We ran r2SCAN+rVV10 on ordered ZnTe0.25Se0.75 (R3m) and found that its gravimetric heat capacity (T = 300 K) is 0.305 kJ/(kg K).